Computed values

Compound, Space group, Theory, Cell volume V [Å³], Number of formula units Z, Volume per atom [Å³]
trigonal AlGaP2, "P3m1, no. 156", r²SCAN+rVV10, 81.15, 1, 20.29